Calculated properties

1. ScSe [P63/mmc]: r²SCAN net magnetic moment per formula unit 0.00 μB
2. K2SeS2 [Cmc21]: r²SCAN+rVV10 total magnetic moment 0.00 μB/formula unit
3. cubic MnNaRbH6 [F-43m]: HSE (remark: another spin order may be lower) net moment 3.00 μB/formula unit
4. triclinic Mo3Fe2NaO12 [P-1]: r²SCAN+U net magnetic moment 0.00 μB/formula unit
5. K3N2O2(N3) [P-1]: r²SCAN net moment per formula unit 0.00 μB
6. BaSc2(SeO3)4 [P-1]: r²SCAN+rVV10 net magnetic moment 0.00 μB per formula unit
7. monoclinic CrTlS2 [P2_1/m]: r²SCAN net magnetic moment 0.00 μB per formula unit
8. VW2Se2S4 [P3m1]: r²SCAN+rVV10 net moment per formula unit 1.00 μB
9. orthorhombic Be2IrNb2 [Immm]: GGA-PBEsol total spin moment per formula unit 0.00 μB
10. monoclinic AlFeIn2O6 [C2/m]: GGA-PBEsol (remark: doubtful; another spin order may be lower) total magnetic moment 2.07 μB per formula unit
11. GdAuSn [Pnma]: r²SCAN total spin moment 7.42 μB per formula unit
12. cubic RhAsSe [P2_13]: r²SCAN+rVV10 magnetic moment 0.00 μB/formula unit
13. monoclinic U2LiCs3S6 [C2/m]: r²SCAN+rVV10 net magnetic moment 4.00 μB per formula unit
14. cubic Hg4AgSbSe3 [P-43m]: r²SCAN+rVV10 total spin moment per formula unit 0.00 μB
15. monoclinic Co4B3 [C2/c]: r²SCAN total magnetic moment 0.00 μB/formula unit
16. rhombohedral Sn2Al3CdCsGe6Te4 [R-3m]: r²SCAN+rVV10 magnetic moment per formula unit 0.00 μB